Simulation summary

According to r2SCAN, GdUSe4 (space group Imm2) has a unit cell volume (12 atoms) of 301.3 Å³.
At the r2SCAN level, Zn4BeO5 (space group #82) shows a volume of the conventional unit cell (20 atoms) of 211.6 Å³.
At the r2SCAN level, Ti5Ge3O (space group #193) shows a volume of the conventional unit cell of 254.6 Å³ and a number of atoms in the cell of 18.
According to TM, ordered In0.4Al0.6N (space group #119) has a cell volume V of 245.5 Å³ and a number of atoms in the cell of 20.
At the Stillinger-Weber (force field) level, Zn4SeTe3 (space group Amm2) shows a unit cell volume of 430.0 Å³, a number of formula units Z of 2 and a volume per atom of 26.88 Å³.
At the PBE level, Al5NbC6 (space group #12) shows a unit-cell volume of 240.9 Å³, a number of formula units Z of 2 and a volume per atom of 10.04 Å³.
According to r2SCAN+rVV10, B2NSb (space group P-6m2) has a volume of the unit cell (Z = 1) of 62.46 Å³.
At the r2SCAN+rVV10 level, PdAl2 (space group #225) shows a cell volume of 204.0 Å³ and a number of atoms in the cell of 12.